Calculated properties

[DFT (r2SCAN)] β-gadolinium dihydride, (1 1 0) surface, top layer GdH₂, then GdH₂: surface energy = 1.10 J m⁻²
[DFT (r2SCAN)] Ba₃Mn₂As₂Te₂ (No. 139), (1 0 7) surface: surface energy = 0.50 J m⁻²
[r2SCAN+rVV10] C₃H₈Cl₅N₂NaO₂Os (No. 2), (1 0 0) surface, top layer Cl (out of H₂ClO), then H₂O (out of H₂ClO) and Cl: surface energy = 0.26 J m⁻²
[r2SCAN+rVV10] Lu₃Pt₄ (No. 148), (415̄0) surface: surface energy = 1.73 J m⁻²